{"formula": "beta-AuTi3", "sg": "Pm-3n, No. 223", "xc": "HSE06", "lowest optical phonon at the zone centre (negative if imaginary) [cm⁻¹]": 109.8}
{"formula": "CaSe3Sn2", "sg": "Immm, No. 71", "case": "electrons", "xc": "r²SCAN+SOC", "remark": "The undoped crystal's own electrons and holes change the coefficient by 10 μV/K or more up to 10¹⁸ per cm³ at 600 K and up to 10¹⁹ at 900 K, and the second set's often at heavier doping and lower temperature too. Those values hang on the gap, and on giving electrons and holes the same relaxation time. r2SCAN usually makes a gap too narrow. HSE06 gives these bands a gap of 0.72 eV", "Seebeck coefficient at 600 K (doping 1e+18 per cm³) [μV/K]": -534, "Seebeck coefficient at 600 K (doping 1e+19 per cm³) [μV/K]": -356, "Seebeck coefficient at 600 K (doping 1e+20 per cm³) [μV/K]": -186, "Seebeck coefficient at 600 K (doping 1e+21 per cm³) [μV/K]": -63}
{"formula": "MgMnSe2", "sg": "R-3m", "xc": "r2SCAN", "mean Bader charge (Mg) [e]": 1.68, "mean Bader charge (Mn) [e]": 1.22, "mean Bader charge (Se) [e]": -1.45}
{"formula": "BiCaO3 (10-1)", "sg": "P21/c, No. 14", "xc": "r²SCAN+rVV10", "surface energy [J/m2]": 1.0}
{"formula": "Ga4O7Sr", "sg": "C2/c, No. 15", "xc": "r2SCAN", "density [g/cm³]": 4.65, "energy above competing phases [meV/atom]": 4, "cohesive energy [eV/atom]": 5.06}
{"formula": "Al3RhTa2", "sg": "P63/mmc, No. 194", "xc": "r2SCAN", "interband ε2 (0.5 eV)": 47, "interband ε2 (0.75 eV)": 37, "interband ε2 (1 eV)": 36, "interband ε2 (1.25 eV)": 34, "interband ε2 (1.5 eV)": 28, "interband ε2 (2 eV)": 18}
{"formula": "CuSc5S8", "sg": "F-43m", "xc": "r2SCAN", "remark": "signs depend on the cell's orientation", "electrons' part of the Pockels coefficient (r41) [pm/V]": -3.21}
{"formula": "CrNi2S4", "sg": "Imma, No. 74", "xc": "r2SCAN", "shear modulus [GPa]": 41.5, "Young's modulus [GPa]": 107, "Poisson ratio": 0.29, "density [g/cm³]": 4.43, "hydrostatic bulk modulus [GPa]": 86.0, "universal anisotropy index": 0.14}
{"formula": "AcAs2O8Rb3", "sg": "P-3m1, No. 164", "xc": "r2SCAN", "hole mass (in the ab plane) [m_e]": 6.0, "hole mass (along c) [m_e]": 7.1}
{"formula": "CoLaSr", "sg": "Cmcm, No. 63", "xc": "r2SCAN", "lowest optical phonon at the zone centre (negative if imaginary) [cm⁻¹]": 14.41}
{"formula": "KNa3Al4Si4O16", "sg": "P63", "xc": "r2SCAN", "field gradient Vzz (K) [×10²¹ V/m²]": 2.10, "field gradient's asymmetry (K)": 0.00, "quadrupole coupling size (K) [MHz]": 3.06, "highest NQR line (K) [MHz]": 1.53, "field gradient Vzz (Na) [×10²¹ V/m²]": 0.94, "field gradient's asymmetry (Na)": 0.16}
{"formula": "Co3O6Te", "sg": "R3, No. 146", "xc": "r²SCAN+U", "net moment [μB/atom]": 0.0}
{"formula": "As3GeRh4", "sg": "Pm, No. 6", "xc": "r2SCAN", "states at the Fermi level [per eV per atom]": 0.40}
{"formula": "MnNb2Ta2", "sg": "I4/mmm, No. 139", "xc": "r2SCAN", "plasma frequency [eV]": 6.28, "rms Fermi velocity [×10⁵ m/s]": 5.71, "resistivity times mean free path [×10⁻¹⁶ Ω m²]": 7.46, "lowest plasma frequency [eV]": 4.77, "highest plasma frequency [eV]": 6.91, "resistivity times mean free path along best axis [×10⁻¹⁶ Ω m²]": 6.16}
{"formula": "P-3m1 Er2O2Se(01-11) on P-3m1 Ho2O2Se(01-11)", "xc": "r²SCAN+rVV10", "work of separation [J/m²]": 1.87, "shortest distance across [Å]": 2.24, "interface dipole [eV]": 0.0333}
{"formula": "Al12CuY4", "sg": "Im-3m, No. 229", "xc": "r2SCAN", "electrons per atom (filled shells, Y 4d)": 2.6, "band centre from the Fermi level (filled shells, Y 4d) [eV]": -2.56, "electrons per atom (filled shells, Cu 3d)": 9.7, "band centre from the Fermi level (filled shells, Cu 3d) [eV]": -4.33, "electrons per atom (filled shells, Al 3p)": 2.1, "band centre from the Fermi level (filled shells, Al 3p) [eV]": -3.45}
{"formula": "GdIr2La2Mg3Pd", "sg": "Amm2, No. 38", "xc": "r2SCAN", "states at the Fermi level [per eV per atom]": 0.59}
{"formula": "V5Zn", "sg": "Cmmm, No. 65", "xc": "HSE06", "density of states within about 0.2 eV of the Fermi level [states/eV per atom]": 0.592}
{"formula": "As16CMg8Sn7", "sg": "I-4, No. 82", "xc": "HSEsol", "calculated band gap [eV]": 1.2}
{"formula": "Cl7Mg2Rb3", "sg": "I4/mmm, No. 139", "xc": "r²SCAN+rVV10", "mean electron mass [m_e]": 0.44}
{"formula": "FeNbPt4", "sg": "C2/m, No. 12", "xc": "r2SCAN", "elastic constant (C11) [GPa]": 394, "elastic constant (C12) [GPa]": 200, "elastic constant (C13) [GPa]": 164, "elastic constant (C22) [GPa]": 355, "elastic constant (C23) [GPa]": 157, "elastic constant (C33) [GPa]": 424}
{"formula": "Mo2S2Se2Te2W", "sg": "P3m1, No. 156", "case": "P3m1 atomic arrangement with 0% mixed pairs", "xc": "rVV10", "calculated band gap [eV]": 0.0}
{"formula": "N10Si7Sr", "sg": "Pc, No. 7", "case": "N-on-Si antisite, Wyckoff site 2a, x = 0.65, y = 0.38, z = 0.28", "xc": "DD-RSH-CAM", "remark": "further charges may be stable", "transition level above valence band (-2/-3) [eV]": 4.45, "transition level below conduction band (-2/-3) [eV]": 1.88}
{"formula": "Ca5HP3", "sg": "P63/mcm, No. 193", "xc": "r²SCAN shifted to the HSE06 gap", "calculated onset above band gap [eV]": 0.38, "onset of direct absorption at 10 per μm [eV]": 2.72, "direct absorption at 589 nm [per μm]": 2.9, "efficiency of an ideal solar cell 0.5 μm thick by direct absorption [%]": 22.7}